Calculated properties

| Compound | Symmetry | Theory | Linear dichroism in P K-edge XAS [Mb] | BSE core-exciton binding energy of the first P K-edge peak [eV] |
|---|---|---|---|---|
| Mg2GaPN4 | Pmn21, orthorhombic | BSE on r2SCAN | 0.33 | -0.7 |